Task: estimate the r2SCAN result for Si2BAs (I-42d).
Answer: single-axis rms displacement u_rms (Si, 0 K) 0.045 Å, single-axis rms displacement u_rms (B, 0 K) 0.055 Å and single-axis rms displacement u_rms (As, 0 K) 0.036 Å

Task: estimate the r²SCAN with spin–orbit coupling result for holes in Sr5Bi3F (I4/mcm) (remark: The undoped crystal's own electrons and holes change the coefficient by 10 μV/K or more up to 10¹⁸ per cm³ at 300 K, up to 10¹⁹ at 600 K and up to 10¹⁹ at 900 K, and the second set's often at heavier doping and lower temperature too. Those values hang on the gap, and on giving electrons and holes the same relaxation time. r2SCAN usually makes a gap too narrow. HSE06 gives these bands a gap of 0.01 eV).
Answer: peak thermoelectric power factor per relaxation time at room temperature 2.4 ×10¹⁰ W/(m K² s), peak thermoelectric power factor per relaxation time at 600 K 7.0 ×10¹⁰ W/(m K² s) and peak thermoelectric power factor per relaxation time at 900 K 12 ×10¹⁰ W/(m K² s)